In4SnSb2Se [C2, monoclinic]; PET-OMAD-S (machine-learned potential); energy per atom referenced to the I-42m atomic arrangement 4.253 meV/atom
MgGa2SiAs4 [Ama2, orthorhombic]; PBEsol; energy per atom referenced to the I-42m atomic arrangement 41.88 meV/atom